r2SCAN run on tetragonal AsCoZn (space group P4/nmm) finished: L* value = 69, CIE a* = -1, b* (CIELAB color) = 4, C* value in CIELAB color space = 4
r2SCAN run on Ag5Sn (space group C2) finished: L* value = 89, CIE a* = 1, b* (CIELAB color) = 1, C* value in CIELAB color space = 2
r2SCAN run on trigonal CuNiSiSr (space group P-3m1) finished: L* value = 78, CIE a* = 2, b* (CIELAB color) = 12, C* value in CIELAB color space = 12
r2SCAN+rVV10 run on orthorhombic Pt₂Sb₃Sr₃ (space group Cmcm) finished: L* value = 69, CIE a* = 4, b* (CIELAB color) = -1, C* value in CIELAB color space = 4
r2SCAN run on rhombohedral In₂Pd₃Se₂ (space group R-3m) finished: L* value = 72, CIE a* = -4, b* (CIELAB color) = 6, C* value in CIELAB color space = 7
r2SCAN run on orthorhombic AlFe₂Hf₂ (space group Cmmm) finished: L* value = 80, CIE a* = -3, b* (CIELAB color) = 2, C* value in CIELAB color space = 4
r2SCAN run on rhombohedral CaScSe₂ (space group R-3m) finished: L* value = 39, CIE a* = 6, b* (CIELAB color) = -4, C* value in CIELAB color space = 7
r2SCAN run on Cu5Ga (space group P-62m) finished: L* value = 90, CIE a* = 2, b* (CIELAB color) = 13, C* value in CIELAB color space = 13